First-principles data

formula & space group & method & result \\
\hline
SrBrCl & P3m1, no. 156 & HSE06+D3 & unit cell volume (Z = 1) 97.74 Å³; volume per atom 32.58 Å³ \\
MgCdZnO3 & Imm2, no. 44 & PBE & unit cell volume (Z = 2) 164.6 Å³ \\